DFT results

According to r²SCAN+D3(BJ), MgAt2 [P42/nmc] has a unit cell volume of 260.8 Å³ and a number of atoms in the cell of 6. At the SevenNet-0 (machine-learned potential) level, Ni4Ti [R-3m] shows a unit-cell volume (hexagonal axes) of 176.1 Å³ and a number of formula units Z of 3. At the r2SCAN level, Nb2HfN3 [I4/mmm] shows a volume of the conventional unit cell (12 atoms) of 133.7 Å³. At the SevenNet-l3i5 (machine-learned potential) level, potassium difluoroiodate [Pca21] shows a cell volume of 444.7 Å³ and a number of formula units Z of 4. At the PBE+D3(BJ) level, CrB-type SrSi [Cmcm] shows a unit cell volume (Z = 4) of 212.7 Å³. At the r2SCAN level, AuBa [Pnma] shows a cell volume V (Z = 4) of 268.1 Å³. At the PBEsol level, AuV8 [I4/mmm] shows a unit-cell volume (Z = 2) of 240.4 Å³. According to vdW-DF-C09, InLiNa2Br2Cl4 [P1] has a cell volume of 249.5 Å³ and a number of formula units Z of 1.